Simulation summary

MgSc2Ir (P4/mmm), +1% biaxial strain in the (110) plane, other dimensions held by LDA (VWN) → N(E) within ~0.2 eV of E_F 0.668 states/eV per atom, Fermi-surface average of v_F 3.683 10⁵ m/s
ScKSeS (R3m, no. 160), evaluated at temperature T = 300 K by r²SCAN → κ_L 4.5 W/(m·K), isotopically pure lattice thermal conductivity 4.5 W/(m·K), polycrystalline lattice thermal conductivity (100 nm grain size) 3.5 W/(m·K), lattice contribution to the thermal diffusivity 2.8 mm²/s, volumetric heat capacity at constant volume 1.59 MJ/(m³ K), anharmonic linewidth/frequency (heat-capacity-weighted, %) 1.6
gold indium silicide Au8InSi2 (C2/m, no. 12) by r²SCAN → bare Drude plasma energy 5.07 eV, smallest principal value of unscreened ħω_p 4.80 eV, −ε_1/ε_2 at 633 nm 0.58, solar-weighted absorptance of an optically thick sample 30 %, T_vis of a 10 nm film 22 %, width of the hyperbolic region 0.00 eV
cobalt nickel silicide CoNi3Si4 (P21/m, no. 11), dilute substitutional boron impurity at the silicon site by r²SCAN (remark: with a chemical potential of -0.31 eV for the replaced atom) → E_sol relative to the pure solute element 1.02 eV
PtGa2I6Cl2 (C2/m) by r2SCAN+rVV10 → absolute value of eQV_zz/h at the chlorine nucleus 38.4 MHz, highest-frequency Cl NQR line 19.2 MHz
Tm6TeO12 (R-3, no. 148) by r2SCAN shifted to the HSE06 gap → long-wavelength refractive index 1.91, electronic dielectric constant 3.63, refractive index at 589 nm 1.93, long-wavelength birefringence 0.024, birefringence at 589 nm 0.025, Abbe's number 49
intermetallic Au4In2Bi3 (C2/m, no. 12) by r2SCAN+rVV10 → mean atomic volume 24.5 Å3/atom
intermetallic PtHg2 (P4/mmm, no. 123), (110) surface plane, outermost layer a half layer of Hg, subsurface Pt by r²SCAN → directionally averaged tensile surface stress -0.4 N/m
Li6Nb4Mn5H30 (I-4) by r²SCAN → K_0 101 GPa
C2H7CmO8S (P-1) by r2SCAN+rVV10 → M_tot 7 μB per formula unit, magnetic polarization J 0.46 T
SrCu3O4 (P4/mmm), (001) surface, ending in Cu3O4 over Sr by r²SCAN → electron work function 4.88 eV
potassium lithium titanium sulfide K2Li2TiS4 (P42/mcm, no. 132) by HSE → theoretical bandgap 3.25 eV